Computed values

Boltzmann equation in PET-MAD, on a structure that the potential relaxed and DFT didn't gives InGeTe (#166) (temperature: 300) (remark: without scattering by electrons) a mean lattice thermal conductivity at 300 K by the Boltzmann equation in a learned potential of 8.72 W/(m K), a lattice thermal conductivity in its best direction at 300 K by the Boltzmann equation in a learned potential of 12.58 W/(m K), a lattice thermal conductivity in its worst direction at 300 K by the Boltzmann equation in a learned potential of 1.00 W/(m K), a ratio of the best direction's lattice thermal conductivity to the worst's at 300 K by the Boltzmann equation in a learned potential of 12.55, a mean lattice thermal conductivity with one isotope of each element at 300 K by the Boltzmann equation in a learned potential of 9.17 W/(m K) and a lattice thermal conductivity along a at 300 K by the Boltzmann equation in a learned potential of 12.58 W/(m K). Boltzmann equation in PET-OMat, on a structure that the potential relaxed and DFT didn't gives YGdO2S (#156) (temperature: 300) a mean lattice thermal conductivity at 300 K by the Boltzmann equation in a learned potential of 10.60 W/(m K), a lattice thermal conductivity in its best direction at 300 K by the Boltzmann equation in a learned potential of 12.02 W/(m K), a lattice thermal conductivity in its worst direction at 300 K by the Boltzmann equation in a learned potential of 7.74 W/(m K), a ratio of the best direction's lattice thermal conductivity to the worst's at 300 K by the Boltzmann equation in a learned potential of 1.55, a mean lattice thermal conductivity with one isotope of each element at 300 K by the Boltzmann equation in a learned potential of 10.71 W/(m K) and a mean width of the phonons, as a share of their frequency, at 300 K by the Boltzmann equation in a learned potential of 1.49 %. Boltzmann equation in PET-MAD, on a structure that the potential relaxed and DFT didn't predicts that V4AgO10F (#42) (temperature: 300) has a mean lattice thermal conductivity at 300 K by the Boltzmann equation in a learned potential of 1.34 W/(m K), a lattice thermal conductivity in its best direction at 300 K by the Boltzmann equation in a learned potential of 2.04 W/(m K), a lattice thermal conductivity in its worst direction at 300 K by the Boltzmann equation in a learned potential of 0.62 W/(m K), a ratio of the best direction's lattice thermal conductivity to the worst's at 300 K by the Boltzmann equation in a learned potential of 3.29, a mean lattice thermal conductivity with one isotope of each element at 300 K by the Boltzmann equation in a learned potential of 1.34 W/(m K) and a mean width of the phonons, as a share of their frequency, at 300 K by the Boltzmann equation in a learned potential of 7.60 %. Boltzmann equation in PET-MAD, on a structure that the potential relaxed and DFT didn't gives In2PdNiTi2Li2 (#115) (temperature: 300) a mean lattice thermal conductivity at 300 K by the Boltzmann equation in a learned potential of 3.87 W/(m K), a lattice thermal conductivity in its best direction at 300 K by the Boltzmann equation in a learned potential of 3.97 W/(m K), a lattice thermal conductivity in its worst direction at 300 K by the Boltzmann equation in a learned potential of 3.66 W/(m K), a ratio of the best direction's lattice thermal conductivity to the worst's at 300 K by the Boltzmann equation in a learned potential of 1.09, a mean lattice thermal conductivity with one isotope of each element at 300 K by the Boltzmann equation in a learned potential of 3.93 W/(m K) and a mean width of the phonons, as a share of their frequency, at 300 K by the Boltzmann equation in a learned potential of 1.19 %. Boltzmann equation in PET-MAD, on a structure that the potential relaxed and DFT didn't predicts that Ta2MgLiO4F (#188) (temperature: 300) has a mean lattice thermal conductivity at 300 K by the Boltzmann equation in a learned potential of 13.88 W/(m K), a lattice thermal conductivity in its best direction at 300 K by the Boltzmann equation in a learned potential of 18.79 W/(m K), a lattice thermal conductivity in its worst direction at 300 K by the Boltzmann equation in a learned potential of 4.04 W/(m K), a ratio of the best direction's lattice thermal conductivity to the worst's at 300 K by the Boltzmann equation in a learned potential of 4.65, a mean lattice thermal conductivity with one isotope of each element at 300 K by the Boltzmann equation in a learned potential of 14.00 W/(m K) and a mean width of the phonons, as a share of their frequency, at 300 K by the Boltzmann equation in a learned potential of 1.57 %.